Fe2CsSb2 in I4/mmm
functional: DFT (PBEsol)
formation energy: -0.06 eV/atom

MnZn2TeO6 in C2/c, absolute temperature 300 K
functional: r²SCAN+U
cutoff frequency for 50% of the phonon heat transport: 51 cm^-1
cutoff frequency for 90% of the phonon heat transport: 113 cm^-1

Fe2Si3 in P-4c2
functional: HSE06 hybrid DFT
largest sphere-integrated Fe moment magnitude: 1.68 μ_B

PaPmSr2S6 in P2_1/c
functional: r²SCAN+rVV10
remark: 4f levels left out
energy above the hull (EAH): 0.0 meV atom⁻¹
calculated density: 4.66 g/cc
formation energy with SOC: -2.226 eV/atom

K2HgSnSe4 in I-42m, at 2 GPa
functional: r2SCAN meta-GGA
remark: without LO-TO splitting
highest optical phonon frequency at Γ: 244 cm^-1

NiScB4 in I4/mmm
functional: r2SCAN meta-GGA
Sc-3d N(EF) per eV per Sc atom: 0.55
Ni-3d N(EF) per eV per Ni atom: 0.54
B-2p N(EF) per eV per B atom: 0.11

GaIn3Zn4Sr2 in P-4m2
functional: r2SCAN meta-GGA
Ga 4s orbital occupancy per atom: 1.5
centre of gravity of the occupied Ga 4s states with respect to the Fermi energy: -5.87 eV
Ga 4p orbital occupancy per atom: 2.8
centre of gravity of the occupied Ga 4p states with respect to the Fermi energy: -2.58 eV

zinc-blende gallium(III) arsenide in F-43m, boron–nitrogen defect pair (B_Ga–N_As)
functional: r2SCAN meta-GGA
remark: B_Ga–N_As(-2) has rearranged away from the named sites
charge-state transition level (0/2-) referenced to the VBM: 0.52 eV

TiCrCuS4 in P2
functional: r2SCAN meta-GGA
conduction-band effective mass: 2.10 m0

Sn2SrBa3 in Ibam
functional: r2SCAN meta-GGA
energy above the hull (EAH): 66 meV atom⁻¹
E_coh per atom: 3.12 eV/atom
calculated density: 4.59 g/cc
formation energy with SOC: -0.716 eV/atom

Ge4S2SeTe in C2/m
functional: LC-ωPBE
remark: doubtful
calculated Eg^dir: 3.929 eV

ZnAuPdZr in F-43m
functional: r2SCAN meta-GGA
mean net atomic charge of Zr from Bader analysis: 1.79 e
mean net atomic charge of Pd from Bader analysis: -0.89 e
mean net atomic charge of Au from Bader analysis: -1.19 e
mean net atomic charge of Zn from Bader analysis: 0.29 e

CoPbNa2O4 in I-4
functional: r²SCAN+U
on-site magnetic moment m_Co: 2.49 μ_B
on-site magnetic moment m_O: 0.05 μ_B

9R-barium metagermanate
functional: TPSS
hole effective mass mh* harmonically averaged over directions: 1.839 m0

Pm-3m ruthenium aluminide (100) contact on Pa-3 platinum diphosphide (100)
functional: r²SCAN+rVV10 with HSE06 band edges
remark: this method failed a lab check: a barrier's change between two metals on one substrate
n-SBH: 1.06 eV
p-SBH: 0.698 eV

MoPbRbF6 in Imma
functional: r²SCAN+U
formation energy: -2.77 eV/atom